monoclinic Sr<sub>2</sub>LuSbO<sub>6</sub> (C2/m) / MACE-MPA-0 (machine-learned potential) / unit cell volume (Z = 2): 280.6 Å³ / volume per atom: 14.03 Å³
PtNiSi2 (Pmc21) / PET-OMat-S (machine-learned potential) / unit cell volume: 109.6 Å³ / number of formula units Z: 2 / volume per atom: 13.70 Å³